Calculations on S at the N position (S_N) in BaSi7N10 (Pc, No. 7) (2a position with (x, y, z) = (0.22, 0.16, 0.34)) with r2SCAN with HSE06 band edges (remark: further charges may be stable) yield a zero phonon line (hole capture at charge 0) of 4.04 eV, a relaxation energy (hole capture at charge 0) of 1.41 eV, a mean phonon energy (hole capture at charge 0) of 67 meV, a lower bound on the Huang Rhys factor (hole capture at charge 0) of 21.1, a classical barrier to nonradiative capture (hole capture at charge 0) of 1.23 eV and an emission peak if radiative (hole capture at charge 0) of 2.63 eV.

With r2SCAN with HSE06 band edges, we obtain for N at the O position (N_O) in NASICON-type RbSn2P3O12 (Wyck. 18f, x/a = 0.09, y/b = 0.86, z/c = 0.7) a zero phonon line (hole capture at charge -1) of 3.16 eV, a relaxation energy (hole capture at charge -1) of 1.30 eV, a mean phonon energy (hole capture at charge -1) of 81 meV, a lower bound on the Huang Rhys factor (hole capture at charge -1) of 16.0, a classical barrier to nonradiative capture (hole capture at charge -1) of 0.67 eV and an emission peak if radiative (hole capture at charge -1) of 1.86 eV.